Simulation summary

compound & symmetry & case & functional & median free path of the heat carriers [nm] & median group velocity of heat-carrying phonons [km s⁻¹] & thermal-conductivity-weighted median phonon lifetime [ps] \\
\hline
monoclinic Ge3SeS2 & P2_1/m & at 600 K & r²SCAN+rVV10 & 4.2 & 1.7 & 2.3 \\